We ran r2SCAN+rVV10 on ordered LaI$_{2.5}$Cl$_{0.5}$ (space group Pm) and found that its electron effective mass m$_e$* at 12° from a is 6.1 m0, its electron effective mass along b is 6.5 m0 and its electron effective mass m$_e$* at 12° from the (001) normal is 13 m0.